First-principles data

crystal, symmetry, case, method, change of the net moment by a vacancy [μB]
trigonal In2Bi2Se5, "P-3m1, #164", neutral selenium vacancy defect (Vac_Se), r2SCAN+rVV10, 0.00
Ba2NiNbO6, R-3m, neutral O vacancy, r2SCAN+U, 2